monoclinic ordered GaTeBr$_{0.5}$I$_{0.5}$ in Cm, monoclinic by HSE06+D3 -> lowest zone-center optical phonon frequency (negative if imaginary) 29.91 cm-1
rhombohedral nickel carbide, +1.2% biaxial strain parallel to (0001) by MACE-MPA-0 (machine-learned potential) -> lowest zone-center optical phonon frequency (negative if imaginary) 114.8 cm-1